First-principles data

Within r²SCAN, Ni3In4 (C2/m) is found to have a unit cell volume of 250.3 Å³, a number of atoms in the cell of 14 and a volume per atom of 17.88 Å³.
LiMgI3 (C2/m) was studied in r²SCAN+rVV10, where its unit cell volume equals 632.6 Å³ and its number of formula units Z equals 4.
Within PET-OMAD-S+D3(BJ) (machine-learned potential), ordered BiSe0.5S1.5 (Cm) is found to have a unit cell volume (24 atoms) of 539.8 Å³.
hexagonal Bi2Ge2Te5 (P-3m1) was studied in r²SCAN+D4, where its unit cell volume (Z = 1) equals 281.7 Å³ and its volume per atom equals 31.30 Å³.
K4ZnBiAs (R3m) was studied in PET-OMAD-S (machine-learned potential), where its unit cell volume (hexagonal axes) equals 828.9 Å³, its number of formula units Z equals 3 and its volume per atom equals 39.47 Å³.
Within r²SCAN, Ca2MgPAs (Cmc2_1) is found to have a unit cell volume of 490.0 Å³ and a number of formula units Z of 4.
Co3Ir2Si10 (C2/m) was studied in GGA-PBEsol, where its unit cell volume equals 406.3 Å³ and its number of atoms in the cell equals 30.
Within r²SCAN+rVV10, Hg11Te12 (Pmm2) is found to have a unit cell volume of 793.7 Å³, a number of formula units Z of 1 and a volume per atom of 34.51 Å³.
Sc2Ag2Ti2Se5S3 (Cm) was studied in GGA-PBEsol, where its unit cell volume equals 604.8 Å³ and its number of formula units Z equals 2.
Within PET-OMAD-S (machine-learned potential), Sr2PbO4-type cadmium orthostannate is found to have a unit cell volume (Z = 2) of 177.6 Å³.
Within r²SCAN, MgMn2Zn (Fm-3m) is found to have a unit cell volume of 248.3 Å³ and a number of formula units Z of 4.
Li6CdIn5 (P3m1) was studied in SevenNet-0 (machine-learned potential), where its unit cell volume (Z = 1) equals 242.3 Å³.
Within r²SCAN+rVV10, Cs2WS4 (P21/m) is found to have a unit cell volume (14 atoms) of 465.6 Å³ and a volume per atom of 33.26 Å³.
Within LDA, boron monophosphide (P6_3/mmc) is found to have a unit cell volume of 62.19 Å³, a number of atoms in the cell of 4 and a volume per atom of 15.55 Å³.
Within r²SCAN, YPd7 (Fm-3m) is found to have a unit cell volume of 510.7 Å³ and a number of formula units Z of 4.
Within r²SCAN+rVV10, TaO2(NO3) (P-1) is found to have a unit cell volume (Z = 4) of 317.5 Å³.
RhCu4Ag4 (I4/mmm) was studied in MACE-MPA-0 (machine-learned potential), where its unit cell volume (18 atoms) equals 270.1 Å³.
zinc-blende gallium(III) antimonide (F-43m) was studied in PBE+D3(BJ), where its unit cell volume equals 232.6 Å³ and its number of atoms in the cell equals 8.
ScYAlN3 (P3m1) was studied in PET-MAD-S 1.6 (machine-learned potential), where its unit cell volume (Z = 1) equals 68.20 Å³ and its volume per atom equals 11.37 Å³.
Ti3Si (Pmmn) was studied in TPSS, where its unit cell volume equals 122.3 Å³ and its number of formula units Z equals 2.
Within r²SCAN, Zr2Sn (I4/mmm) is found to have a unit cell volume (12 atoms) of 273.8 Å³ and a volume per atom of 22.82 Å³.
Na3TeF (Pm-3m) was studied in r²SCAN, where its unit cell volume equals 101.7 Å³ and its number of atoms in the cell equals 5.
Within r²SCAN+rVV10, MgAl2SiP4 (P-42m) is found to have a unit cell volume of 164.5 Å³ and a number of atoms in the cell of 8.
Ti12Sn3Pb (Imm2) was studied in r²SCAN+rVV10, where its unit cell volume equals 569.1 Å³ and its number of formula units Z equals 2.
Within PET-OMAD-S (machine-learned potential), Ga2TeS (P4/mmm) is found to have a unit cell volume of 85.05 Å³, a number of formula units Z of 1 and a volume per atom of 21.26 Å³.
Within GGA-PBEsol, gold (C2/m) is found to have a unit cell volume of 102.0 Å³, a number of atoms in the cell of 6 and a volume per atom of 17.00 Å³.
Within PET-OMat-S (machine-learned potential), TaW2Mo (P4mm) is found to have a unit cell volume (Z = 1) of 66.02 Å³.
hafnium digermanide (Cmcm) was studied in vdW-DF3-opt2, where its unit cell volume equals 211.6 Å³, its number of formula units Z equals 4 and its volume per atom equals 17.63 Å³.
Hf7Pt3 (P63mc) was studied in r²SCAN, where its unit cell volume equals 420.6 Å³ and its number of formula units Z equals 2.
Within r²SCAN+U, Bi2MnPdO6 (R3) is found to have a unit cell volume (hexagonal axes) of 387.0 Å³, a number of formula units Z of 3 and a volume per atom of 12.90 Å³.
Within revTPSS, Lu3As2S (P-3m1) (remark: doubtful: the cell may not be fully relaxed) is found to have a unit cell volume of 115.7 Å³ and a number of atoms in the cell of 6.
SnSiGe2O8 (P-1) was studied in SevenNet-0 (machine-learned potential), where its unit cell volume equals 119.5 Å³ and its number of atoms in the cell equals 12.